First-principles data

- Ru5Co2Ni (R-3m): MACE-MPA-0 (machine-learned potential) stiffness matrix element C44 65.01 GPa, Hill-averaged Poisson ratio 0.373, polycrystalline P-wave velocity 5.569 km s⁻¹, transverse sound velocity v$_{t}$ of the polycrystalline aggregate 2.509 km s⁻¹, elastic-constant Debye temperature T$_{D}$ 357.7 K
- Li$_{2}$BaCaSb$_{2}$ (P$\bar{3}$m1): MACE-MPA-0 (machine-learned potential) stiffness matrix element C44 27.80 GPa, Hill-averaged Poisson ratio 0.207, polycrystalline P-wave velocity 4.050 km s⁻¹, transverse sound velocity v$_{t}$ of the polycrystalline aggregate 2.461 km s⁻¹, elastic-constant Debye temperature T$_{D}$ 266.8 K
- Sc$_{2}$AuTl (P4/mmm): PET-MAD-S 1.6 (machine-learned potential) stiffness matrix element C44 37.33 GPa, Hill-averaged Poisson ratio 0.337, polycrystalline P-wave velocity 3.581 km s⁻¹, transverse sound velocity v$_{t}$ of the polycrystalline aggregate 1.775 km s⁻¹, elastic-constant Debye temperature T$_{D}$ 214.1 K
- NaAg$_{2}$BiBr$_{6}$ (R3): PET-OMat-S (machine-learned potential) stiffness matrix element C44 4.30 GPa, Hill-averaged Poisson ratio 0.402, polycrystalline P-wave velocity 2.424 km s⁻¹, transverse sound velocity v$_{t}$ of the polycrystalline aggregate 0.981 km s⁻¹, elastic-constant Debye temperature T$_{D}$ 105.0 K
- CrMnRh$_{4}$Al$_{2}$ (P4/mmm): SevenNet-l3i5 (machine-learned potential) stiffness matrix element C44 115.5 GPa, Hill-averaged Poisson ratio 0.379, polycrystalline P-wave velocity 5.532 km s⁻¹, transverse sound velocity v$_{t}$ of the polycrystalline aggregate 2.443 km s⁻¹, elastic-constant Debye temperature T$_{D}$ 342.2 K
- MgGeS2 (P4/mmm): r²SCAN stiffness matrix element C44 40.64 GPa, Hill-averaged Poisson ratio 0.215, polycrystalline P-wave velocity 6.304 km s⁻¹, transverse sound velocity v$_{t}$ of the polycrystalline aggregate 3.798 km s⁻¹, elastic-constant Debye temperature T$_{D}$ 472.1 K
- LaMnPb (P4/nmm): SevenNet-0 (machine-learned potential) (remark: not the ground state) stiffness matrix element C44 11.09 GPa, Hill-averaged Poisson ratio 0.336, polycrystalline P-wave velocity 2.668 km s⁻¹, transverse sound velocity v$_{t}$ of the polycrystalline aggregate 1.325 km s⁻¹, elastic-constant Debye temperature T$_{D}$ 147.1 K
- Zn$_{3}$Cd$_{3}$SeTe$_{5}$ (P3m1): PET-MAD-S 1.6 (machine-learned potential) stiffness matrix element C44 14.57 GPa, Hill-averaged Poisson ratio 0.318, polycrystalline P-wave velocity 3.439 km s⁻¹, transverse sound velocity v$_{t}$ of the polycrystalline aggregate 1.775 km s⁻¹, elastic-constant Debye temperature T$_{D}$ 188.8 K
- Hf$_{2}$ZrAg (P4/mmm): PET-MAD-S 1.6 (machine-learned potential) stiffness matrix element C44 76.40 GPa, Hill-averaged Poisson ratio 0.314, polycrystalline P-wave velocity 3.779 km s⁻¹, transverse sound velocity v$_{t}$ of the polycrystalline aggregate 1.967 km s⁻¹, elastic-constant Debye temperature T$_{D}$ 236.9 K
- CaRh$_{2}$GeP (I4mm): SevenNet-0 (machine-learned potential) stiffness matrix element C44 19.99 GPa, Hill-averaged Poisson ratio 0.390, polycrystalline P-wave velocity 4.573 km s⁻¹, transverse sound velocity v$_{t}$ of the polycrystalline aggregate 1.944 km s⁻¹, elastic-constant Debye temperature T$_{D}$ 252.7 K
- Ag$_{5}$Cu (P4/mmm): EAM (force field) stiffness matrix element C44 49.90 GPa, Hill-averaged Poisson ratio 0.364, polycrystalline P-wave velocity 3.886 km s⁻¹, transverse sound velocity v$_{t}$ of the polycrystalline aggregate 1.796 km s⁻¹, elastic-constant Debye temperature T$_{D}$ 237.2 K
- Au$_{2}$GeSb (R3m): MACE-MPA-0 (machine-learned potential) stiffness matrix element C44 12.67 GPa, Hill-averaged Poisson ratio 0.449, polycrystalline P-wave velocity 2.726 km s⁻¹, transverse sound velocity v$_{t}$ of the polycrystalline aggregate 0.832 km s⁻¹, elastic-constant Debye temperature T$_{D}$ 100.2 K
- Al5As4Sb (I-4m2): PET-OMat-S (machine-learned potential) stiffness matrix element C44 46.50 GPa, Hill-averaged Poisson ratio 0.257, Vickers hardness (empirical model) 5.526 GPa, polycrystalline P-wave velocity 5.483 km s⁻¹, transverse sound velocity v$_{t}$ of the polycrystalline aggregate 3.135 km s⁻¹, elastic-constant Debye temperature T$_{D}$ 355.6 K